crystal; symmetry; method; remark; result
NaRuO4; I4_1/a; r²SCAN+rVV10; -; "unit cell volume 312.0 Å³; number of atoms in the cell 24; volume per atom 13.00 Å³"
HfAuMn; I4mm; PET-OMat-S (machine-learned potential); not the ground state; "unit cell volume (Z = 2) 104.5 Å³; volume per atom 17.41 Å³"
Sr2ZrTiO6; P4mm; SevenNet-0 (machine-learned potential); -; "unit cell volume 137.8 Å³; number of atoms in the cell 10"
Ba4Mo2TcO12; R-3m; HSE06; -; "unit cell volume (hexagonal axes, 57 atoms) 786.0 Å³; volume per atom 13.79 Å³"